Compound & Symmetry & Functional & Remark & Result \\
\hline
rhombohedral SbCrO$_3$ & R32, #155 & PBE & another spin order may be lower & magnetic moment 3.0 μB/formula unit \\
orthorhombic Pt$_4$NiGa intermetallic & Cmmm, #65 & LDA (VWN) & - & total spin moment 0.16 μB/formula unit \\
tetragonal vanadium molybdenum nitride VMoN$_2$ & P4/mmm, #123 & LDA & - & total magnetic moment 0.00 μB per formula unit \\
La2BeSi3 & P-6m2 & r²SCAN & - & total magnetic moment 0.00 μB/formula unit \\
trigonal potassium iridium telluride KIrTe$_2$ & P-3m1, #164 & r2SCAN+rVV10 & - & net moment 0.00 μB/formula unit \\
monoclinic strontium copper nickel fluoride SrCuNiF$_6$ & C2, #5 & r2SCAN+rVV10 & other calculations of this phase find no net moment & magnetic moment per formula unit 3.00 μB \\
rhombohedral chromium trichloride & R-3, #148 & PBE+D2 & - & magnetic moment per formula unit 3.0 μB \\
tetragonal Re$_2$CoZn intermetallic & P4mm, #99 & PBEsol & another spin order may be lower & total magnetic moment 0.66 μB per formula unit \\
tetragonal sodium nickel phosphide NaNi$_2$P$_2$ & I4/mmm, #139 & PBE & - & magnetic moment 0.00 μB per formula unit \\
trigonal tantalum nickel sulfide Ta$_2$NiS$_4$ & P-3m1, #164 & HSE06+D3(BJ) & other calculations of this phase find no net moment & net moment per formula unit 1.75 μB \\
rhombohedral cobalt technetium oxide CoTcO$_3$ & R-3, #148 & r²SCAN & - & net magnetic moment 0.00 μB per formula unit \\
HfSe2S & P-1 & r²SCAN & - & magnetic moment 0.00 μB per formula unit \\
orthorhombic MnCu$_2$ intermetallic & Pmma, #51 & r²SCAN & - & total spin moment per formula unit 0.00 μB \\
rhombohedral radium actinium tantalum oxide Ra$_2$AcTaO$_6$ & R-3, #148 & r2SCANh & - & net moment m per formula unit 0.00 μB \\
orthorhombic LaRh$_2$Al$_3$ intermetallic & Cmcm, #63 & r²SCAN & - & total magnetic moment 0.00 μB/formula unit \\
orthorhombic Fe$_2$Ni intermetallic & Cmme, #67 & PBEsol & another spin order may be lower & total magnetic moment per formula unit 5.30 μB \\